First-principles data

BaLu2CoO5 (space group Pnma, No. 62) / r2SCAN+U shifted to the HSE06 gap / refractive index at 589 nm for light polarized along a: 2.10 / RI at 589 nm (along b): 2.06 / nc(589 nm): 2.09
PaCl5 (space group C2/c, No. 15) / r2SCAN+rVV10 shifted to the HSE06 gap / 589 nm refractive index for polarization 10° off the c-axis: 1.96 / RI at 589 nm (along b): 1.98 / refractive index (589 nm, nearly ⊥ bc plane): 1.99
CuGaP2Cl4 (space group Ccce, No. 68) / r2SCAN+rVV10 shifted to the HSE06 gap / refractive index at 589 nm for light polarized along a: 2.03 / RI at 589 nm (along b): 2.15 / nc(589 nm): 2.02
MnH2I4 (space group P-1, No. 2) / r2SCAN+U+rVV10 shifted to the HSE06 gap / 589 nm refractive index for polarization 20° off the c-axis: 2.01 / refractive index at 589 nm in a direction 30° from the a axis: 2.05 / refractive index for 589 nm light polarised at an angle of 38° to the b-axis: 2.44
NaLi2Nb3N6 (space group C2/m, No. 12) / r2SCAN shifted to the HSE06 gap / 589 nm refractive index for polarization 34° off the c-axis: 2.72 / RI at 589 nm (along b): 4.02 / refractive index at 589 nm in a direction 50° from the a axis: 4.04
V4O5F7 (space group P21, No. 4) / r2SCAN+U shifted to the HSE06 gap / refractive index at 589 nm in a direction 42° from the a axis: 1.99 / RI at 589 nm (along b): 2.02 / 589 nm refractive index for polarization 24° off the c-axis: 2.31
Y2TeO6 (space group P21/c, No. 14) / r2SCAN shifted to the HSE06 gap / 589 nm refractive index for polarization 11° off the c-axis: 1.84 / RI at 589 nm (along b): 1.88 / refractive index at 589 nm in a direction 19° from the a axis: 1.89
BiAlSe3 (space group Ama2, No. 40) / r2SCAN shifted to the HSE06 gap with spin–orbit coupling / refractive index at 589 nm for light polarized along a: 4.02 / RI at 589 nm (along b): 3.80 / nc(589 nm): 3.84